orthorhombic Ta6NbPt [Amm2, no. 38]; DFT (r2SCAN); niobium electric field gradient (V_zz): 1.19 ×10²¹ V/m²; size of the Nb NMR quadrupolar coupling C_Q: 9.21 MHz; highest nuclear quadrupole resonance frequency of niobium: 1.49 MHz
Mg(HSeO3)2 [P21/c], electrons; r²SCAN+SOC; thermopower S with 1e+18 carriers/cm³ at room temperature: -585 μV/K; thermopower S with 1e+19 carriers/cm³ at room temperature: -388 μV/K; thermopower S with 1e+20 carriers/cm³ at room temperature: -199 μV/K; thermopower S with 1e+21 carriers/cm³ at room temperature: -63 μV/K
2D heterostructure arsenene/Sb2Te3; r²SCAN+rVV10 with HSE06 band edges (remark: this method failed a lab check: barrier for holes); valence-band offset (bottom layer minus the top layer): 0.463 eV
monoclinic Bi10O12(SeO4)3 [C2, no. 5], electrons; r²SCAN+SOC; thermopower S with 1e+18 carriers/cm³ at room temperature: -527 μV/K; thermopower S with 1e+19 carriers/cm³ at room temperature: -330 μV/K; thermopower S with 1e+20 carriers/cm³ at room temperature: -145 μV/K; thermopower S with 1e+21 carriers/cm³ at room temperature: -14 μV/K
trigonal Zn2Cr7SbSe2S6 [P-31m, no. 162]; DFT (r2SCAN); ε_misfit on GaN(0001) (best match with symmetry retained): 0.4 %; minimum coincidence cell area A_min on GaN(0001) for misfit up to 2%: 35 Å²; lattice mismatch strain with GaN(0001) for the best simple match that retains symmetry: 0.4 %; ε_misfit on GaN(0001) (best simple lattice match): 0.4 %
rhombohedral Zr2BCl2 [R-3m, no. 166]; r²SCAN+rVV10; colour parameter L*: 59; a*: 12; b*: 14; CIELAB chroma: 19
orthorhombic Ta5Al2Sn [Fmmm, no. 69]; DFT (r2SCAN); colour parameter L*: 77; a*: 1; b*: 1; CIELAB chroma: 2
orthorhombic Zr6RhCu5 [Cmmm, no. 65]; DFT (r2SCAN); shortest Zr–Cu distance: 2.80 Å; shortest Zr–Rh distance: 2.82 Å
cubic potassium hexabromoselenate(IV) (K2SeBr6) [Fm-3m, no. 225]; r²SCAN+rVV10; E_above_hull: 8 meV atom⁻¹; atomization energy per atom: 2.50 eV atom⁻¹; mass density: 3.81 g/cc
HfO2 [C2/m]; DFT (r2SCAN); hole effective mass at 19° from [101]: 3.8 m0; hole eff. mass (b direction): 8.6 m0; hole effective mass at 16° from [10−1]: 11 m0
monoclinic BaAgFeF7 [Cc, no. 9]; hybrid DFT (HSE06); calculated band gap E_g: 3.1 eV
CaAgPO4 [I-4]; DFT (PBEsol); electron effective mass m*: 0.56 m0
hexagonal SrMg6Zn4 [P-6m2, no. 187]; DFT (r2SCAN); cell length a: 7.734 Å; c: 4.493 Å
Sr3Fe3NbSi2O14 [P321], at 300 K; r²SCAN+U; cubic anharmonicity of the forces at classical thermal amplitudes as a percentage of the harmonic term: 16; percentage of the inverse lifetime of heat-carrying phonons due to four-phonon collisions: 18; percentage contribution of tunneling to thermal conductivity: 46
SrMgCr(PO4)2 [P-1]; r²SCAN+U; Sr root mean square displacement (1D RMSD) at 0 K: 0.042 Å; Mg root mean square displacement (1D RMSD) at 0 K: 0.055 Å; Cr root mean square displacement (1D RMSD) at 0 K: 0.042 Å; P root mean square displacement (1D RMSD) at 0 K: 0.040 Å; O root mean square displacement (1D RMSD) at 0 K: 0.058 Å
TaTi2Ni6Al3 [Immm]; DFT (r2SCAN); mass density: 7.730 g/cc; average distance from each atom to its closest neighbor: 2.537 Å; cell length a: 4.158 Å; b-axis length: 5.879 Å; c: 12.47 Å; mean separation ⟨d⟩ between titanium and its 8 closest neighbors: 2.544 Å